DFT results

[r2SCAN+rVV10 with HSE06 band edges] Pm-3m NbO(110) on Pm-3m Ca3BiN(110) (remark: this method failed a lab check: a barrier's change between two metals on one substrate): Schottky barrier Φn = 0.373 eV
[r2SCAN+rVV10 with HSE06 band edges] Ni₃C(01-12) [R-3c]/MgSb₂O₆(101) [P4₂/mnm] interface (remark: this method failed a lab check: a barrier's change between two metals on one substrate): Schottky barrier Φn = 0.474 eV, Schottky barrier Φp = 2.80 eV
[r2SCAN with hybrid band edges] 4H-SiC/amorphous Al₀.₈Sm₀.₂O₁.₅ interface (remark: a learned potential made the glass; this method failed a lab check: barrier for electrons; 4f levels left out): electron injection barrier = 0.758 eV
[r2SCAN with HSE06 band edges] YCu₂/CdTe(001) interface (remark: this method failed its lab check): Schottky barrier Φn = 0.26 eV, Schottky barrier Φp = 0.98 eV